Simulation summary

Q: What does HSE06 hybrid DFT give for PbHgCu2S2Se2 (Fmm2)?
A: The volume of the conventional unit cell (Z = 4) is 764.1 Å³.

Task: estimate the r2SCAN meta-GGA result for Ba2Ni2As2N (P-1).
Answer: volume of the conventional unit cell (Z = 1) 147.4 Å³

Task: estimate the GGA-PBEsol result for Nb2PbSrO6 (Fm-3m).
Answer: volume of the conventional unit cell 523.1 Å³ and number of atoms in the cell 40

Q: What does PET-OMat-S (machine-learned potential) give for Te2P2O9 (Cc)?
A: The volume of the conventional unit cell (52 atoms) is 722.6 Å³ and the volume per atom is 13.90 Å³.

Q: What does HSE06 hybrid DFT give for Al2GeSiS2 (P2_1/m)?
A: The volume of the conventional unit cell is 280.6 Å³, the number of atoms in the cell is 12 and the volume per atom is 23.38 Å³.

Q: What does EAM (force field) give for Mo5W (C2/m)?
A: The volume of the conventional unit cell is 188.5 Å³ and the number of formula units Z is 2.

Q: What does DFT-LDA give for Hg5SSe3Te (R3m)?
A: The volume of the conventional unit cell (hexagonal axes) is 858.5 Å³, the number of atoms in the cell is 30 and the volume per atom is 28.62 Å³.

Task: estimate the PET-OMAD-S (machine-learned potential) result for TiMoN (I-4m2).
Answer: volume of the conventional unit cell 140.0 Å³ and number of formula units Z 4

Task: estimate the SG4 result for Ca2CuAl7 (P4mm).
Answer: volume of the conventional unit cell (10 atoms) 195.3 Å³

Q: What does MACE-MPA-0 (machine-learned potential) give for Ir8Ru (I4/mmm)?
A: The volume of the conventional unit cell is 257.7 Å³ and the number of formula units Z is 2.

Task: estimate the GGA-PBEsol result for copper cadmium germanium selenide (Cu2CdGeSe4) (Pmn2_1).
Answer: volume of the conventional unit cell 362.0 Å³, number of formula units Z 2 and volume per atom 22.62 Å³

Q: What does r2SCAN+rVV10 give for Mn4CN (Fdd2)?
A: The volume of the conventional unit cell is 490.2 Å³ and the number of atoms in the cell is 48.

Task: estimate the PET-OMat-S (machine-learned potential) result for FeLiI4 (I-4) (remark: not the ground state).
Answer: volume of the conventional unit cell 519.6 Å³ and number of formula units Z 2

Task: estimate the r2SCAN meta-GGA result for SnCs2BrClI2 (C2/m).
Answer: volume of the conventional unit cell (Z = 2) 628.6 Å³ and volume per atom 44.90 Å³

Task: estimate the r2SCAN+rVV10 result for Hg3Mg3Cs4Te8 (I222).
Answer: volume of the conventional unit cell 1347 Å³ and number of atoms in the cell 36

Task: estimate the MACE-MPA-0 (machine-learned potential) result for AlRu3Nb2 (P4/mmm).
Answer: volume of the conventional unit cell 91.31 Å³, number of atoms in the cell 6 and volume per atom 15.22 Å³